{"formula": "Zr3TaC2N2", "sg": "R-3m", "case": "+3% biaxial strain in the (0001) plane", "xc": "HSE06", "calculated bandgap energy [eV]": 0.00}
{"formula": "Mg3B7O13Cl", "sg": "No. 219", "xc": "r2SCAN shifted to the HSE06 gap", "direct absorption onset at α = 10 μm⁻¹ [eV]": 8.60, "optical absorption coefficient for vertical transitions at a wavelength of 589 nm [per μm]": 0.00, "limiting efficiency of a 0.5-micrometre-thick solar cell based on the direct absorption spectrum [%]": 0.0}
{"formula": "Cs3NdSb2O6", "sg": "P-3m1", "xc": "r²SCAN", "average volume per atom [Å³ per atom]": 23.1}
{"formula": "Zr2N2O", "sg": "No. 139", "case": "(101) slab, 11.3 Å thick film", "xc": "LDA", "valence band maximum below the vacuum level [eV]": 5.31}